When SnAlCo$_2$ (Cmcm) is calculated with PBEsol+DMFT, the electronic heat capacity coefficient γ is 22.676 mJ/(mol K²).
When GaCuPdCa (R3m) is calculated with DFT (r2SCAN), the energy above hull is 66 meV/atom, the cohesive energy is 3.74 eV/atom, the states at Fermi level is 0.45 per eV per atom, the unenhanced Sommerfeld coefficient is 4.24 mJ/(mol K²) and the density is 5.87 g/cm³.
When Co4Ni7Pt (P-1) is calculated with DFT (r2SCAN), the energy above hull is 23 meV/atom, the cohesive energy is 4.79 eV/atom, the states at Fermi level is 0.84 per eV per atom, the unenhanced Sommerfeld coefficient is 23.6 mJ/(mol K²), the density is 10.52 g/cm³ and the formation energy with spin-orbit coupling is -0.024 eV/atom.
When Ca$_4$BaGe$_3$ (P4/mmm) is calculated with DFT (r2SCAN), the energy above hull is 85 meV/atom, the cohesive energy is 3.40 eV/atom, the states at Fermi level is 0.36 per eV per atom, the unenhanced Sommerfeld coefficient is 6.80 mJ/(mol K²) and the density is 3.48 g/cm³.
When CuBa$_2$N$_2$ (I4/mmm) is calculated with DFT (r2SCAN), the energy above hull is 80 meV/atom, the cohesive energy is 3.98 eV/atom, the states at Fermi level is 0.30 per eV per atom, the unenhanced Sommerfeld coefficient is 3.60 mJ/(mol K²) and the density is 5.66 g/cm³.
When Cu$_3$PdSr$_2$As$_4$ (P-4m2) is calculated with DFT (r2SCAN), the energy above hull is 26 meV/atom, the cohesive energy is 3.73 eV/atom, the states at Fermi level is 0.41 per eV per atom, the unenhanced Sommerfeld coefficient is 9.6 mJ/(mol K²) and the density is 6.77 g/cm³.
We ran r²SCAN+rVV10 on amorphous Hf53W28Ge12Ti7 oxide (remark: a learned potential made the glass; the cells have voids) and found that its vibrational entropy at 300 K is 2.44 k_B per atom and its zero-point energy is 72.3 meV/atom.
When PtMgCuO$_4$ (Imma) is calculated with DFT (r2SCAN), the energy above hull is 72 meV/atom, the cohesive energy is 4.53 eV/atom, the states at Fermi level is 0.12 per eV per atom, the unenhanced Sommerfeld coefficient is 1.96 mJ/(mol K²), the density is 7.44 g/cm³ and the formation energy with spin-orbit coupling is -1.312 eV/atom.